formula & symmetry & method & result \\
\hline
Hf2RuRh & #225 & r2SCAN & λ at the reflectance dip 450 nm; reflectivity at the dip 38 % \\
LaIr2Si & #141 & r2SCAN & unscreened Drude plasma frequency ħω_p 2.14 eV; lowest principal unscreened plasma frequency 1.83 eV; lowest volume plasmon energy Ep 15.42 eV; solar absorptance αs (opaque) 46 %; VLT (10 nm film) 20 %; energy width ΔE of the hyperbolic window 0.00 eV \\
ScMn2BC & #63 & r2SCAN & worst-axis ρ0λ 58.6 ×10⁻¹⁶ Ω m² \\
Zr2Ni6Cu & #12 & r2SCAN & DOS at EF 0.69 per eV per atom \\
CuAgAu & #12 & r2SCAN & worst-axis ρ0λ 11.9 ×10⁻¹⁶ Ω m² \\
LiZn2Ta2F15 & #158 & HSE06 & calculated min. direct gap 7.42 eV; calculated Eg^SOC 7.27 eV \\
InSe (0001) (P-6m2)/Si (111) (Fd-3m) interface, lattice match 2 & - & r²SCAN+rVV10 with HSE06 band edges & valence band lineup (InSe measured from Si) 0.540 eV; conduction band lineup (InSe measured from Si) 0.526 eV \\
Y2CoIrZn & #44 & r2SCAN & C44 25.7 GPa; C55 46.4 GPa; C66 37.6 GPa \\